First-principles data

At the HSE06 + spin-orbit coupling level, perovskite BaZrS3 [Pnma] shows a thermoelectric power of the undoped crystal parallel to the a axis at 900 K of -742 μV/K, a thermopower S (undoped, b direction, 900 K) of -802 μV/K and a Seebeck tensor component Scc at 900 K without doping of -740 μV/K.

According to N12, manganese hafnium fluoride (MnHfF6) [Fm-3m] (up-up-down-down spin configuration) has a largest single-site spin moment (m_max) of 4.568 μB and an energy relative to the ferromagnetically initialized state of -0.822 meV per Mn atom.

According to PET-OMat-S (machine-learned potential), Sr2Ca4SeTe5 [C2/m] (+1% uniaxial deformation along [010]) has a mean atomic volume of 34 Å3/atom.

According to DFT (PBEsol), manganese cobalt silicide (Mn3Co3Si2) [R3m] has a plasma frequency of the majority-spin carriers of 1.9 eV, a majority-spin electronic density of states N_↑(EF) of 0.59 per eV per atom, an e–ph coupling parameter λ_maj of majority-spin electrons of 0.44 and a spin-resolved λtr for the majority channel of 0.45.